DFT results

[PET-MAD-S 1.6 (machine-learned potential)] rutile-type zirconium oxide (No. 136): unit cell volume = 77.16 Å³, number of formula units Z = 2, volume per atom = 12.86 Å³